First-principles data

a search for hops corrected in HSE06 (with a learned potential, which alone relaxed some or all structures) run on Sn5O6 (space group P21/c) (remark: here with no correction for the supercell's size) finished: E_m(V_O) along the lowest-barrier path (HSE06) = 0.75 eV